Simulation summary

At the the RPA on a reaction (on r2SCAN's orbitals) level, TaMoN in P4/nmm shows an energy released on reaction with solid S (RPA) of 1.43 eV per S atom.